Calculated properties

formula & symmetry & theory & remark & result \\
\hline
Os(0001)-supported Rh3Au overlayer (applied strain −2%, 110 °C, 10000 Pa) & - & RPBE & counted from water less hydrogen & ΔE_O 0.65 eV \\
Sc3TiCo2 & Fd-3m & r2SCAN & - & maximum local moment m_max 0.85 μ_B; magnetization 0.00 T; magnitude of the spin polarization at the Fermi level 0.0 % \\
Ba2MgPuO6 & Fm-3m, no. 225 & r2SCAN & - & ρ 7.31 g/cm^3; ΔE vs. competing phases -13 meV atom⁻¹; cohesion energy 5.65 eV/atom \\
LiLaI2 & P6_3/mmc, no. 194 & HSE06 & - & computed band gap 0.0 eV \\
SrHf(BO3)2 & R-3, no. 148 & r²SCAN+U & - & ΔH_f -3.3 eV/atom \\
Cs2SeI4 & I4/mmm, no. 139 & r²SCAN+rVV10 & - & ΔH_f -1.0 eV/atom \\
LiCaSb & Pnma & r2SCAN & - & magnetic moment 0.0 μB/atom \\
Cs2LiYSb2 & Ibam, no. 72 & r2SCAN & - & ρ 4.17 g/cm^3; cohesion energy 2.92 eV/atom \\